crystal, symmetry, theory, remark, result, observed
Ca₂SrF₆, P3̄m1, r²SCAN, -, density 3.63 g/cm³; energy above competing phases 13 meV/atom; cohesive energy 5.46 eV/atom, -
half-Heusler BiPdLa, -, r²SCAN+rVV10, -, density 9.23 g/cm³; energy above competing phases -83 meV/atom; cohesive energy 4.83 eV/atom, -
P₄Se₃O₄, Amm2, r²SCAN, -, density 3.158 g/cm³; mean distance to the nearest neighbour 1.778 Å; lattice constant a 9.685 Å; lattice constant b 3.280 Å; lattice constant c 14.06 Å; mean distance from the P site to its 4 nearest neighbours 2.268 Å, -
Eu₂GeSe₄, P2₁/m, r²SCAN+rVV10, -, density 6.10 g/cm³, "density = 5.77 g/cm³ (β, monoclinic, 673 K, calculated from X-ray cell)"
Sn₂O₃, P2₁/c, r²SCAN, -, density 6.16 g/cm³; energy above competing phases 8 meV/atom; cohesive energy 4.64 eV/atom, -
amorphous Ca60Al30Ga10, -, r²SCAN, a learned potential made the glass, density 2.14 g/cm³, -
Mo₄O₁₁, Pc, r²SCAN+U, -, density 4.11 g/cm³; energy above competing phases 27 meV/atom, -
Al₁₂Cd₄PbS₂₁, Fmm2, r²SCAN, -, density 3.14 g/cm³; energy above competing phases 24 meV/atom; cohesive energy 4.06 eV/atom, -
OsO₃, P2₁/c, r²SCAN+rVV10, -, density 8.70 g/cm³; cohesive energy 5.27 eV/atom; states at Fermi level 0.088 per eV per atom, -
Sn3Te4, Cmmm, r²SCAN, -, density 6.13 g/cm³; energy above competing phases 28 meV/atom; cohesive energy 2.90 eV/atom; states at Fermi level 0.44 per eV per atom, -
SnTi₂Si₃C₆, P1, r²SCAN, -, density 4.157 g/cm³; mean distance to the nearest neighbour 1.765 Å; lattice constant a 5.464 Å; lattice constant b 5.760 Å; lattice constant c 5.771 Å; mean distance from the Ti site to its 3 nearest neighbours 2.085 Å, -
Al₂Sc₆O, Fm3̄m, r²SCAN, -, density 3.28 g/cm³; energy above competing phases 40 meV/atom; cohesive energy 4.76 eV/atom; states at Fermi level 0.82 per eV per atom, -
NbRh8, I4/mmm, r²SCAN+rVV10, -, density 12.11 g/cm³; energy above competing phases 23 meV/atom; cohesive energy 6.16 eV/atom; states at Fermi level 0.94 per eV per atom, -
ErCoGe2, Cmcm, r²SCAN, -, density 8.99 g/cm³; energy above competing phases 26 meV/atom; states at Fermi level 0.41 per eV per atom, -
"glassy Hf–Al–Zr–O (25.9 at.% Hf, 4.1 at.% Al, 4.1 at.% Zr and 66 at.% O)", -, r²SCAN+rVV10, a learned potential made the glass, density 8.54 g/cm³, -
ferberite (WFeO₄), P2/c, r²SCAN+U, -, density 7.46 g/cm³; energy above competing phases -78 meV/atom, "density = 7.52 g/cm³ (wolframite, 298 K, X-ray diffraction)"
SnAu₆In₂Sb, Pmm2, r²SCAN, -, density 12.79 g/cm³; mean distance to the nearest neighbour 2.803 Å; lattice constant a 3.999 Å; lattice constant b 5.643 Å; lattice constant c 9.502 Å; mean distance from Sn to its 8 nearest neighbours 2.974 Å, -
Fe₅Mn₂, P1̄, r²SCAN, -, density 7.46 g/cm³; energy above competing phases 112 meV/atom; cohesive energy 4.14 eV/atom; states at Fermi level 0.72 per eV per atom, -
Cu₄PtRuMg₂, I4/mmm, r²SCAN, -, density 9.208 g/cm³; mean distance to the nearest neighbour 2.670 Å; lattice constant a 5.359 Å; lattice constant c 7.523 Å; mean distance from the Ru site to its 12 nearest neighbours 2.673 Å, -
Mo₃Gd₂O₁₂, P2₁3, r²SCAN, -, density 3.40 g/cm³; energy above competing phases 26 meV/atom; cohesive energy 6.15 eV/atom, Mo3Gd2O12 (phase not stated): density = 4.58 g/cm³ (single crystal)
amorphous Zr74B17Si9, -, r²SCAN, a learned potential made the glass, density 6.116 g/cm³; mean coordination 11.79; mean bond length 3.023 Å; formation energy -0.246 eV/atom, -
ZrSi₂O₆, C2/c, r²SCAN, -, density 3.50 g/cm³; energy above competing phases 58 meV/atom; cohesive energy 6.77 eV/atom, -
ScZrN2, P4/mmm, r²SCAN, -, density 5.83 g/cm³; energy above competing phases -7 meV/atom; cohesive energy 6.92 eV/atom; states at Fermi level 0.21 per eV per atom, -
"glassy Ti–Nb–Pb–O (26.8 at.% Ti, 4 at.% Nb, 2.7 at.% Pb and 66.4 at.% O)", -, r²SCAN+rVV10, a learned potential made the glass, density 4.52 g/cm³, -
HfAuNaO₃, P1̄, r²SCAN, -, density 8.39 g/cm³; energy above competing phases 80 meV/atom; cohesive energy 5.57 eV/atom, -
Ta₃B, R3̄c, r²SCAN, -, density 14.50 g/cm³; cohesive energy 7.66 eV/atom; states at Fermi level 0.825 per eV per atom, -
Sc₃C₂Sb, P6₃/mmc, r²SCAN, -, density 4.69 g/cm³, -
Hg₂AgBSe₄, I4̄, r²SCAN+rVV10, -, density 7.31 g/cm³; energy above competing phases 49 meV/atom; cohesive energy 2.88 eV/atom, -
CuZr₂As, P2₁/m, r²SCAN, -, density 7.39 g/cm³; energy above competing phases 18 meV/atom; states at Fermi level 0.65 per eV per atom, -
AlSe₂H, Pm, r²SCAN, -, density 3.32 g/cm³; energy above competing phases 4 meV/atom; cohesive energy 3.38 eV/atom, -
"glassy La–Nb–Hf–O (12.8 at.% La, 11.4 at.% Nb, 9.4 at.% Hf and 66.4 at.% O)", -, r²SCAN+rVV10, a learned potential made the glass, density 6.519 g/cm³; Young's modulus 93.625 GPa; mean coordination of the cations 6.520; mean bond length 2.246 Å; formation energy -3.472 eV/atom, -
SrBa₂TeO₆, R3̄, r²SCAN, -, density 6.12 g/cm³; energy above competing phases -45 meV/atom; cohesive energy 5.08 eV/atom, -